Calculated properties

| compound | symmetry | method | result |
|---|---|---|---|
| rhombohedral Sc₈CAs₃Te₄ | R3̄m | r2SCAN meta-GGA | DOS at the Fermi level 0.45 per eV per atom |
| hexagonal Sn₂CGe | P6₃mc | OFR2 | D(E) averaged from about 0.2 eV below to about 0.2 eV above EF 0.194 states/eV per atom |